Computed values

r²SCAN predicts that LaCa (P4/mmm, no. 123) has a cell volume V of 80.25 Å³ and a number of atoms in the cell of 2.

r²SCAN gives Yb<sub>2</sub>PtGe<sub>6</sub> (Amm2, no. 38) a cell volume V (Z = 2) of 362.9 Å³ and a volume per atom of 20.16 Å³.

r2SCAN+rVV10 gives La6WO12 (R-3) a cell volume V (hexagonal axes) of 904.6 Å³ and a number of atoms in the cell of 57.

r2SCAN+rVV10 predicts that Ra<sub>2</sub>PtI<sub>2</sub> (Pnma, no. 62) has a cell volume V of 813.4 Å³, a number of formula units Z of 4 and a volume per atom of 40.67 Å³.